Computed values

formula & symmetry & system & method & remark & result \\
\hline
MgPtSi (210) surface & Pnma, orthorhombic & - & r²SCAN & - & work function 4.3 eV \\
SrPtSn$_{2}$ & Immm, orthorhombic & - & r²SCAN & - & interband ε2 (0.5 eV) 34; interband ε2 (0.75 eV) 28; interband ε2 (1 eV) 32; interband ε2 (1.25 eV) 26; interband ε2 (1.5 eV) 20; interband ε2 (2 eV) 14 \\
hexagonal BN(0001)/α-Mg$_{3}$Sb$_{2}$(0001) stack, fit 2 & - & - & r2SCAN+rVV10 & - & work of separation 0.294 J/m²; shortest distance across 2.63 Å; interface dipole -0.477 eV \\
Cu$_{2}$Ga$_{3}$Al & P$\bar{4}$m2, tetragonal & - & r²SCAN & - & plasma frequency 8.21 eV; rms Fermi velocity 11.9 ×10⁵ m/s; resistivity times mean free path 9.13 ×10⁻¹⁶ Ω m²; lowest plasma frequency 7.86 eV; highest plasma frequency 8.39 eV; resistivity times mean free path along best axis 8.75 ×10⁻¹⁶ Ω m² \\
LaCuHf$_{2}$N$_{4}$ & Cmcm, orthorhombic & missing Hf atom (v$_{Hf}$) & r2SCAN with HSE06 band edges & - & relaxation energy (hole capture at charge -3) 0.22 eV; mean phonon energy (hole capture at charge -3) 36 meV; lower bound on the Huang Rhys factor (hole capture at charge -3) 6.2; classical barrier to nonradiative capture (hole capture at charge -3) 0.10 eV \\
Zr$_{3}$PtS$_{4}$Se$_{4}$ & P3m1, trigonal & - & HSE06+D3(BJ) & doubtful: the cell and its end members may not have kept one structure & energy of mixing from PtSSe and ZrSSe in the P3m1 structure 79.78 meV/atom \\
BaMnMoO6 & P312 & - & r2SCAN + spin-orbit coupling & - & spin magnetisation 0.27 T \\
Si3Ge7 & I-4m2 & +2.4% uniaxial strain along [100] & HSE06 & - & volume 22 Å³ per atom \\
Cs$_{3}$TiBr$_{6}$ & C2/c, monoclinic & - & r2SCAN+U+rVV10 & - & bulk modulus 11 GPa \\
Ta$_{2}$PtPd & Cmmm, orthorhombic & +1.5% biaxial strain in the (001) plane, other dimensions held & WC & - & density of states within about 0.2 eV of the Fermi level 0.662 states/eV per atom; mean Fermi velocity 5.289 10⁵ m/s \\
Zr$_{4}$TiCrN$_{6}$ & P3m1, trigonal & C on the N site (C$_{N}$) (site 3 of 6), 1 in 24 & PBEsol & - & lattice constant a 3.161 Å; lattice constant c 15.01 Å; mean distance from the doped site to its 6 nearest neighbours 2.257 Å; change in volume per atom 0.355 % \\
potassium lanthanum sulfide & R$\bar{3}$m, rhombohedral & F on the S site (F$_{S}$), in the growth that favours it most & r2SCAN+rVV10 with HSE06 band edges & - & formation energy with Fermi level in mid gap -0.41 eV \\